| crystal | symmetry | theory | cell volume [Å³] | number of formula units Z | volume per atom [Å³] |
|---|---|---|---|---|---|
| NaCaTlSn | F-43m | r2SCAN | 443.7 | 4 | 27.73 |